Calculated properties

Within r²SCAN with spin–orbit coupling, electrons in ZrGeTe (space group P4/nmm) (remark: The undoped crystal's own electrons and holes change the coefficient by 10 μV/K or more up to 10²¹ per cm³ at 300 K, up to 10²¹ at 600 K and up to 10²¹ at 900 K, and the second set's often at heavier doping and lower temperature too. Those values, of which some even have their sign reversed, hang on the overlap, and on giving electrons and holes the same relaxation time. r2SCAN can close a real gap. HSE06 gives these bands no gap) is found to have a Seebeck coefficient (1e+21 cm⁻³ doping, 300 K) of 2 μV K⁻¹.

Within r²SCAN, SrGaGe (space group P3m1) is found to have an elastic stiffness C11 of 123 GPa, an elastic stiffness C12 of 29.5 GPa, an elastic stiffness C13 of 23.7 GPa, an elastic stiffness C33 of 69.5 GPa, an elastic stiffness C44 of 38.1 GPa and an elastic stiffness C14 of -8.9 GPa.

C4H8ClLiO2 (space group P212121) was studied in r²SCAN+rVV10 and r²SCAN, where its elastic stiffness C11 equals 19.9 GPa, its elastic stiffness C12 equals 9.5 GPa, its elastic stiffness C13 equals 11.7 GPa, its elastic stiffness C22 equals 15.7 GPa, its elastic stiffness C23 equals 10.4 GPa and its elastic stiffness C33 equals 33.8 GPa.

Within MACE-MPA-0 (machine-learned potential), NaBiHf2O6 (space group Imm2) (+2% uniaxial strain along [001]) is found to have a volume per atom of 13.6 Å³ per atom.